First-principles data

Formula	Space group	Theory	Result
Pt	R-3m	DFT-PBEsol	in-plane ρλ product 3.760 10⁻¹⁶ Ω m²; out-of-plane (c-axis) ρλ product 5.869 10⁻¹⁶ Ω m²; E − E_fcc 41.61 meV per atom
B1 Hf1 S1 Ti1	R3m	DFT-r2SCAN	in-plane ρλ product 11.77 10⁻¹⁶ Ω m²; out-of-plane (c-axis) ρλ product 47.38 10⁻¹⁶ Ω m²
barium zinc silicide (BaZn3Si)	I4mm	DFT-PBEsol	in-plane ρλ product 13.18 10⁻¹⁶ Ω m²; out-of-plane (c-axis) ρλ product 16.96 10⁻¹⁶ Ω m²; Voigt-Reuss-Hill Poisson ratio ν_VRH 0.243; longitudinal sound speed in the polycrystalline material 4.362 km/s; aggregate shear-wave velocity V_S 2.543 km/s; Debye temperature Θ_D from the average sound velocity 308.0 K